Calculations on TaMnCu6Se8 (space group #216) (absolute temperature 300 K) with r²SCAN yield a frequency below which phonons contribute 50% of κ_L of 30 cm^-1 and a frequency below which phonons contribute 90% of κ_L of 49 cm^-1. Calculations on CdO (space group F-43m) (at 300 K) with r²SCAN yield a frequency below which phonons contribute 50% of κ_L of 54 cm^-1 and a frequency below which phonons contribute 90% of κ_L of 112 cm^-1. Calculations on MnCrTiP3O12 (space group #161) (absolute temperature 300 K) with r2SCAN+U yield a frequency below which phonons contribute 50% of κ_L of 70 cm^-1 and a frequency below which phonons contribute 90% of κ_L of 188 cm^-1. Calculations on Bi4PbTe7 (space group #164) (absolute temperature 300 K) with r2SCAN+rVV10 yield a frequency below which phonons contribute 50% of κ_L of 26 cm^-1 and a frequency below which phonons contribute 90% of κ_L of 83 cm^-1. Calculations on clinopyroxene ZnSiO3 (absolute temperature 300 K) with r²SCAN yield a frequency below which phonons contribute 50% of κ_L of 93 cm^-1 and a frequency below which phonons contribute 90% of κ_L of 436 cm^-1. Calculations on V3RbCs2F12 (space group #2) (absolute temperature 300 K) with r2SCAN+U yield a frequency below which phonons contribute 50% of κ_L of 94 cm^-1 and a frequency below which phonons contribute 90% of κ_L of 402 cm^-1. With r²SCAN, we obtain for Li4Be3P3O12Br sodalite (absolute temperature 300 K) a frequency below which phonons contribute 50% of κ_L of 55 cm^-1 and a frequency below which phonons contribute 90% of κ_L of 197 cm^-1. Calculations on ScVCo2Sb2 (space group Pmn21) (at 300 K) with r²SCAN yield a frequency below which phonons contribute 50% of κ_L of 68 cm^-1 and a frequency below which phonons contribute 90% of κ_L of 141 cm^-1. Calculations on Cu3Ag3P2S8 (space group #1) (absolute temperature 300 K) with r²SCAN yield a frequency below which phonons contribute 50% of κ_L of 25 cm^-1 and a frequency below which phonons contribute 90% of κ_L of 76 cm^-1. Calculations on BiAlTeO6 (space group P312) (at 600 K) with r²SCAN yield a frequency below which phonons contribute 50% of κ_L of 72 cm^-1 and a frequency below which phonons contribute 90% of κ_L of 357 cm^-1. With r²SCAN, we obtain for Mg3Ta2O8 (space group Cmce) (at 600 K) a frequency below which phonons contribute 50% of κ_L of 60 cm^-1 and a frequency below which phonons contribute 90% of κ_L of 207 cm^-1. Calculations on LuNaS2 (space group #166) (absolute temperature 300 K) with r²SCAN yield a frequency below which phonons contribute 50% of κ_L of 67 cm^-1 and a frequency below which phonons contribute 90% of κ_L of 140 cm^-1. Calculations on Bi2PrO4Br (space group #123) (absolute temperature 600 K) with r²SCAN yield a frequency below which phonons contribute 50% of κ_L of 53 cm^-1 and a frequency below which phonons contribute 90% of κ_L of 298 cm^-1. With r²SCAN, we obtain for HfCr3GaSe8 (space group #160) (absolute temperature 300 K) a frequency below which phonons contribute 50% of κ_L of 33 cm^-1 and a frequency below which phonons contribute 90% of κ_L of 74 cm^-1. Calculations on OsLiF6 (space group #148) (absolute temperature 300 K) with r²SCAN yield a frequency below which phonons contribute 50% of κ_L of 39 cm^-1 and a frequency below which phonons contribute 90% of κ_L of 218 cm^-1. With r²SCAN, we obtain for Tm2O2S (space group #164) (absolute temperature 300 K) a frequency below which phonons contribute 50% of κ_L of 71 cm^-1 and a frequency below which phonons contribute 90% of κ_L of 150 cm^-1. With r2SCAN+rVV10, we obtain for Sc4Te5S (space group C2/m) (at 600 K) a frequency below which phonons contribute 50% of κ_L of 39 cm^-1 and a frequency below which phonons contribute 90% of κ_L of 83 cm^-1. With r2SCAN+U, we obtain for NbSnTiO6 (space group #163) (absolute temperature 300 K) a frequency below which phonons contribute 50% of κ_L of 69 cm^-1 and a frequency below which phonons contribute 90% of κ_L of 215 cm^-1. Calculations on beta-LiVO5P (absolute temperature 300 K) with r2SCAN+U yield a frequency below which phonons contribute 50% of κ_L of 85 cm^-1 and a frequency below which phonons contribute 90% of κ_L of 331 cm^-1. Calculations on InAuTi (space group #216) (absolute temperature 600 K) with r²SCAN yield a frequency below which phonons contribute 50% of κ_L of 40 cm^-1 and a frequency below which phonons contribute 90% of κ_L of 94 cm^-1. With r2SCAN+rVV10, we obtain for SnBeCu2Te4 (space group #82) (absolute temperature 600 K) a frequency below which phonons contribute 50% of κ_L of 34 cm^-1 and a frequency below which phonons contribute 90% of κ_L of 72 cm^-1. Calculations on Au2V (space group #71) (absolute temperature 300 K) with r²SCAN yield a frequency below which phonons contribute 50% of κ_L of 49 cm^-1 and a frequency below which phonons contribute 90% of κ_L of 86 cm^-1. With r²SCAN, we obtain for wurtz-stannite SnMnAg2S4 (absolute temperature 300 K) a frequency below which phonons contribute 50% of κ_L of 26 cm^-1 and a frequency below which phonons contribute 90% of κ_L of 98 cm^-1. With r²SCAN, we obtain for GdAlO3 perovskite (space group Pnma) (at 300 K) a frequency below which phonons contribute 50% of κ_L of 68 cm^-1 and a frequency below which phonons contribute 90% of κ_L of 362 cm^-1. Calculations on RhGaMgO4 (space group #74) (absolute temperature 600 K) with r²SCAN yield a frequency below which phonons contribute 50% of κ_L of 89 cm^-1 and a frequency below which phonons contribute 90% of κ_L of 215 cm^-1. Calculations on Au7P10I (space group P-31m) (at 300 K) with r²SCAN yield a frequency below which phonons contribute 50% of κ_L of 54 cm^-1 and a frequency below which phonons contribute 90% of κ_L of 223 cm^-1. Calculations on Ba3BiB3O9 (space group #148) (absolute temperature 300 K) with r²SCAN yield a frequency below which phonons contribute 50% of κ_L of 37 cm^-1 and a frequency below which phonons contribute 90% of κ_L of 124 cm^-1. With r²SCAN, we obtain for Ta3AgO8 (space group #72) (absolute temperature 300 K) a frequency below which phonons contribute 50% of κ_L of 104 cm^-1 and a frequency below which phonons contribute 90% of κ_L of 523 cm^-1. Calculations on Bi2La4O9 (space group #1) (absolute temperature 300 K) with r²SCAN yield a frequency below which phonons contribute 50% of κ_L of 29 cm^-1 and a frequency below which phonons contribute 90% of κ_L of 147 cm^-1. Calculations on Lu2CCl2 (space group R-3m) (at 300 K) with r2SCAN+rVV10 yield a frequency below which phonons contribute 50% of κ_L of 60 cm^-1 and a frequency below which phonons contribute 90% of κ_L of 159 cm^-1. Calculations on MnGeO4 (space group #65) (absolute temperature 300 K) with r2SCAN+U yield a frequency below which phonons contribute 50% of κ_L of 133 cm^-1 and a frequency below which phonons contribute 90% of κ_L of 306 cm^-1. With r2SCAN+U, we obtain for Ni2CoP2O8 (space group #4) (absolute temperature 300 K) a frequency below which phonons contribute 50% of κ_L of 67 cm^-1 and a frequency below which phonons contribute 90% of κ_L of 140 cm^-1.